At the r²SCAN+U+rVV10 level, MoCu₂Br₆ (C2/m, no. 12) shows a computed whole band gap of the insulating spin of 2.60 eV.
At the r²SCAN+rVV10 level, NTe₂O₇ (Pnma, no. 62) shows a computed whole band gap of the insulating spin of 3.68 eV.